{"formula": "ZrPd", "sg": "Cmcm", "xc": "r2SCAN", "permittivity at 633 nm (ε1)": -2.9, "permittivity at 633 nm (ε2)": 18}
{"formula": "Ca₂Pd₃Sb₂", "sg": "#12", "xc": "r2SCAN", "permittivity at 633 nm (ε1)": -0.45, "permittivity at 633 nm (ε2)": 13}
{"formula": "Pd₂Cu₂Zn₃", "sg": "#12", "xc": "r2SCAN", "permittivity at 633 nm (ε1)": -13, "permittivity at 633 nm (ε2)": 10}
{"formula": "Ba₂CaMg", "sg": "#99", "xc": "r2SCAN", "permittivity at 633 nm (ε1)": -7.1, "permittivity at 633 nm (ε2)": 8.4}